According to hybrid DFT (HSE06), rhombohedral CrVNb3N5 [#160] has a computed band gap of 0.00 eV. At the DFT (r2SCAN) level, Ag2AsOF5 [Imm2] shows a computed band gap of 1.92 eV. According to sX-LDA, monoclinic CdBaB2O5 [#5] has a computed band gap of 4.26 eV. At the hybrid DFT (HSE06) level, monoclinic PaTl2I2Br4 [#12] shows a computed band gap of 3.09 eV.